First-principles data

NaLiN2O6 (R-3) was studied in DFT-r2SCAN, where its enthalpy of formation equals -1.0 eV per atom.
Ta5Ge3 (I4/mcm) was studied in DFT-r2SCAN, where its enthalpy of formation equals -0.4 eV per atom.
HfNCl (R-3m) was studied in r2SCAN+D4, where its enthalpy of formation equals -2.2 eV per atom.
Mo2NbTaAs4 (Pm) (1:1 superlattice) was studied in TPSS (remark: doubtful: it includes the strain energy of another functional's geometry), where its enthalpy of formation equals -0.4 eV per atom.